crystal, space group, theory, remark, magnetic moment [μB per formula unit]
FeCo4Pd, P3m1, AM05, another spin order may be lower, 9.36
orthorhombic GaIn2Ni3Fe3Nb3, No. 44, PBEsol, another spin order may be lower, 4.91
orthorhombic Lu2Se2ClF, No. 63, r2SCAN+D4, -, 0.00
orthorhombic SrCsCl3, No. 63, r2SCAN, -, 0.00
hexagonal PbPt2Gd, No. 194, PBE, -, 0.00
BaPb2Bi, I4/mmm, r2SCAN, -, 0.00
Ra2CaOsO6, Fm-3m, r2SCAN, -, 0.00
monoclinic Ag4K2Te2Se, No. 12, r2SCAN+rVV10, -, 0.00
tetragonal SrN2, No. 139, r2SCAN+rVV10, -, 0.00
orthorhombic Pd6PH2, No. 51, r2SCAN, -, 0.00
triclinic TaBiO4, No. 2, r2SCAN+rVV10, -, 0.00
YW2MoO8, P2/c, r2SCAN+U, -, 0.00
monoclinic CdHgCu4S4, No. 5, r2SCAN, -, 0.00
cubic Ga6CrLaSm, No. 216, PBE, another spin order may be lower, 7.42
rhombohedral FeCuLa2O6, No. 148, r2SCAN+U, -, 3.0
rhombohedral ZnTiVP3O12, No. 161, r2SCAN+U, the magnetic order is undecided, 2.00
Ca3Ac2Ta2N6, I4/mmm, r2SCAN, -, 0.00
Sr2CuO2Br, R-3m, r2SCAN, -, 0.00
orthorhombic Cd2HgSeS2, No. 36, r2SCAN+rVV10, -, 0.00
Ca7PbZr8(BO3)16, R-3, PBE0, -, 0.00
orthorhombic HfNH, No. 62, optB86b-vdW, -, 0.00
C15 LuFe2, Fd-3m, r2SCAN, -, 3.7
tetragonal Sn4Hg4Li11SbTe20, No. 82, r2SCAN+rVV10, -, 0.00
tetragonal Ir2SrSi2, No. 139, r2SCAN, -, 0.00
hexagonal AuSi, No. 194, r2SCAN, -, 0.00
orthorhombic V2WTaS8, No. 25, rVV10, another spin order may be lower, 1.80
monoclinic NiC2N2SeS, No. 8, PBEsol+SOC, another spin order may be lower, 1.99
CoAgCu4, R-3m, PBEsol, another spin order may be lower, 1.59
monoclinic SnGa4O8, No. 12, r2SCAN, -, 0.00
trigonal Ti3B4O6N4, No. 149, r2SCAN, -, 0.00
tetragonal CoUSb2, No. 129, r2SCAN, the magnetic order is undecided, 0.99
LaNiGa2, Cmcm, PBEsol, -, 0.00